DFT results

- TiCr$_2$Se$_4$ [C2/m]: r2SCAN meta-GGA saturation magnetic polarisation J$_s$ 0.66 T, Fermi-level spin polarization 100 %